First-principles data

Q: What does Boltzmann equation in r²SCAN+rVV10 give for Li4NpO5 (space group I4/m) (remark: without scattering by spins)?
A: The κL,max/κL,min at room temperature (r2SCAN, BTE) is 1.11, the lattice thermal conductivity along the least conductive direction at room temperature (BTE, r2SCAN) is 4.14 W/mK and the r²SCAN+rVV10 κl,avg at room temperature is 4.29 W/mK.